DFT results

Formula	Symmetry	Method	Result
rhombohedral BSe (boron monoselenide)	R3̄m, rhombohedral	PET-OMAD-S+D3(BJ) (machine-learned potential)	conventional cell volume (hexagonal axes) 181.6 Å³; number of formula units Z 6
hexagonal ZnCuBa₂Ge₂	P6̄m2, hexagonal	optB88-vdW	conventional cell volume (Z = 1) 168.3 Å³; volume per atom 28.05 Å³
orthorhombic Sn₈MnY₄	Pmm2, orthorhombic	DFT (r2SCAN)	conventional cell volume 334.5 Å³; number of formula units Z 1
tetragonal MoOS	P4/nmm, tetragonal	PET-OMat-S (machine-learned potential)	conventional cell volume (Z = 2) 102.8 Å³
TaMo3	Fm-3m	DFT (r2SCAN)	conventional cell volume (Z = 4) 257.8 Å³
GdIn3	Pm-3m	AM05	conventional cell volume 96.68 Å³; number of formula units Z 1; volume per atom 24.17 Å³
Zn4TeSSe2	Cm	Stillinger-Weber (force field)	conventional cell volume 377.3 Å³; number of formula units Z 2
rhombohedral BiSrSbB₂O₇	R3, rhombohedral	MACE-MPA-0 (machine-learned potential)	conventional cell volume (hexagonal axes) 495.6 Å³; number of atoms in the cell 36